r2SCAN meta-GGA run on Pb₂BrClF₂ (P4mm, No. 99) finished: heat of formation = -1.95 eV/atom
r2SCAN meta-GGA run on SrCaIBr₃ (P2₁, No. 4) finished: high-frequency dielectric constant ε∞ = 3.38, min. optical phonon freq. (Γ point) = 30 cm⁻¹, highest phonon frequency at Γ with the non-analytical term correction = 220 cm⁻¹, average polar-mode frequency ⟨ω⟩ = 71 cm⁻¹
DFT (PBE) run on BaCr₂O₄ (Fd3̄m, No. 227) finished: magnetization M = 0.86 Bohr magnetons per atom
HSE06 hybrid DFT run on CsLiMgI₄ (I222, No. 23) finished: calculated direct gap Eg^dir = 5.03 eV
HSE (33% exact exchange) defect energies in mass action run on crystal of GaSb with germanium doping of 10^19.7 per cm³, thermally annealed at 375 °C following 550 °C growth at anion share 0.22 under hydrogen at 10^−2.5 bar finished: log₁₀ of the valence-band hole concentration in cm⁻³ = 19.70, log10 of the compensating charge density in e/cm³ = 17.44, log₁₀ of the solute saturation concentration in cm⁻³ = 19.93, supersaturation Δμ = -0.0908 eV
DFT (PBEsol) run on rock-salt lanthanum antimonide finished: bulk elastic modulus = 57 GPa; vs experiment: bulk modulus = 71.5 GPa
G0W0 from r2SCAN (with r2SCAN's spin-orbit coupling added) run on Ca₂RuH₆ (Fm3̄m, No. 225) finished: calculated smallest direct gap from G0W0 with spin-orbit coupling = 4.16 eV, calculated Eg,dir − Eg (G0W0+SOC) = 0.00 eV
PBE+U run on RbMnZrF₇ (Cmcm, No. 63) finished: maximum site-projected spin moment = 4.690 Bohr magnetons
HSE06 hybrid DFT run on beta-Mg3As2 (P-3m1) finished: calculated band gap Eg = 1.51 eV; vs experiment: Mg3As2 (cubic, Ia-3): band gap = 2.6 eV
r2SCAN+D3(BJ) run on GaB₅N₃P₃ (P3m1, No. 156), at a pressure of 4.5 GPa finished: calculated band gap Eg = 0.00 eV
r2SCAN+rVV10 run on Ca₃BiF₄ (P4/mmm, No. 123) finished: heat of formation = -3.47 eV/atom
PBE+D4 run on 2H-silicon carbide (P6₃mc, No. 186), (101̄0) surface plane, hydrogen-terminated film, 10.7 Å thick finished: calculated band gap Eg = 2.73 eV; vs experiment: bulk SiC (2H, P63mc): band gap = 3.2 eV